α-ClCs (Pm-3m, cubic) by PET-MAD-S 1.6 (machine-learned potential) -> volume of the conventional unit cell (2 atoms) 70.93 Å³
CdSSeZn (P3m1, trigonal) by vdW-DF-cx -> volume of the conventional unit cell 284.7 Å³, number of formula units Z 3, volume per atom 23.72 Å³